First-principles data

Task: estimate the r2SCAN+D4 result for CuGa3Sb2Se2 (P-4m2, no. 115).
Answer: cell volume V 200.2 Å³ and number of formula units Z 1

Q: What does HSE give for K2O (dipotassium oxide) (C2/m, no. 12)?
A: The cell volume V (24 atoms) is 725.8 Å³.

Task: estimate the r²SCAN result for GdFeNi2 (Cm, no. 8).
Answer: cell volume V 357.4 Å³ and number of formula units Z 6

Q: What does r2SCAN+SOC give for Ag9Cu (Pmmm, no. 47)?
A: The cell volume V (Z = 1) is 167.4 Å³ and the volume per atom is 16.74 Å³.

Q: What does r2SCAN+U+rVV10 give for α-FeSO3·3H2O?
A: The cell volume V (56 atoms) is 501.2 Å³ and the volume per atom is 8.950 Å³.

Task: estimate the GGA-PBEsol result for MgBe2Al2N4 (P-3m1, no. 164).
Answer: cell volume V (9 atoms) 79.74 Å³

Task: estimate the r²SCAN result for Ti4FeSi3 (I4/mcm, no. 140).
Answer: cell volume V 459.2 Å³ and number of formula units Z 4

Q: What does LDA give for TiWO5 (Pmn2_1, no. 31)?
A: The cell volume V is 179.0 Å³ and the number of formula units Z is 2.